Calculated properties

[PBEsol] MnCoAl5 (space group Cmcm, No. 63): bulk modulus = 128 GPa
[the Bethe-Salpeter equation (on r2SCAN's bands)] uzonite (tetraarsenic pentasulfide): binding energy of the lowest singlet exciton by the Bethe-Salpeter equation = 0.278 eV, best-polarised oscillator strength of the first bright exciton = 1.0 per nm³, total oscillator strength of the first bright exciton = 0.32 per nm³, separation of the lowest singlet from the first that isn't dark = 0.000 meV, height of the first bright exciton above the lowest singlet = 0.000 meV
[PBEsol] V3Mo3Sn2 (space group R32, No. 155): lowest optical phonon at the zone centre (negative if imaginary) = 105.3 cm⁻¹, resistivity from phonons at 300 K (in the basal plane) = 54.15 μΩ cm, resistivity from phonons at 300 K (along c) = 50.33 μΩ cm, electron-phonon coupling constant λ = 0.371, electrons' mean free path at 300 K = 3.984 nm
[HSE06] Sr2CdAs2 (130) (space group Cmc2_1, No. 36), Sr termination above Cd, from the bulk band edges: surface electron affinity = 2.1 eV
[r²SCAN] ScIrNiGe2 (space group I-4m2, No. 119), lattice parameters set to ScCoNiGe2 values: density of states within about 0.2 eV of the Fermi level = 0.581 states/eV per atom
[r²SCAN] Be2ZnCdSe4 (space group Pm, No. 6): volume = 21 Å³/atom
[r2SCAN+U] manganese orthostannate (space group P4_322, No. 95): magnetic moment = 0.0 μB/atom [observed: Mn2SnO4 (spinel, Fd-3m): saturation moment per atom 0.05 μB]
[PET-OMat-S+D3(BJ) (machine-learned potential)] InSb3S6 (space group Cmc2_1, No. 36), 2D sheet, 1 monolayer: formation energy = -0.2 eV/atom
[r²SCAN] YCoC (space group P4_2/mmc, No. 131): density = 5.79 g/cm³, energy above competing phases = -43 meV/atom, cohesive energy = 5.86 eV/atom, states at Fermi level = 0.24 per eV per atom
[r2SCAN+rVV10 with HSE06 band edges] cubic SrS(100)/cubic PbS(100) heterojunction: valence offset (film less substrate) = -1.70 eV
[HSE06+SOC] AgAlGe2O6 (space group C2/c, No. 15), electrons in the conduction band: Seebeck coefficient at 900 K (doping 1e+18 per cm³) = -523 μV/K, Seebeck coefficient at 900 K (doping 1e+19 per cm³) = -326 μV/K, Seebeck coefficient at 900 K (doping 1e+20 per cm³) = -146 μV/K
[r²SCAN] Mg4Ag2Zn (space group R-3m, No. 166): permittivity at 633 nm (ε1) = -19, permittivity at 633 nm (ε2) = 28